Computed values

## rhombohedral Li<sub>2</sub>Ba<sub>2</sub>PuO<sub>6</sub> (R-3m)
DFT (r2SCAN) results
net magnetic moment: 0.00 μB/formula unit

## tetragonal ScTiCo<sub>4</sub>Al<sub>2</sub> (P4/mmm)
DFT-PBEsol results
net magnetic moment: 0.36 μB/formula unit

## orthorhombic TlCu<sub>2</sub>NbS<sub>4</sub> (Ama2)
r²SCANh results
net magnetic moment: 0.00 μB/formula unit

## monoclinic MgAlF<sub>5</sub> (C2/c)
DFT (r2SCAN) results
net magnetic moment: 0.00 μB/formula unit

## Fe2As2O7 (P1)
r²SCAN+U results
net magnetic moment: 0.00 μB/formula unit

## SnTe2 (P-3m1)
r²SCAN+rVV10 results
net magnetic moment: 0.00 μB/formula unit

## orthorhombic Ti<sub>3</sub>Ta<sub>2</sub>B<sub>6</sub> (Cmmm)
DFT (r2SCAN) results
net magnetic moment: 0.00 μB/formula unit

## cubic B<sub>7</sub>AsO<sub>12</sub> (P2<sub>1</sub>3)
DFT (r2SCAN) results
net magnetic moment: 0.00 μB/formula unit

## tetragonal SrMg<sub>2</sub>Pt<sub>2</sub> (I4/mmm)
DFT (r2SCAN) results
net magnetic moment: 0.00 μB/formula unit

## Zn2H3(BF4) (Pmn21)
r²SCAN+rVV10 results
net magnetic moment: 0.00 μB/formula unit

## trigonal Ti<sub>3</sub>CrCo<sub>2</sub> (P-3m1)
DFT (r2SCAN) results
net magnetic moment: 1.78 μB/formula unit

## tetragonal TaO<sub>2</sub>F (P4/mmm)
r²SCAN+rVV10 results
net magnetic moment: 0.00 μB/formula unit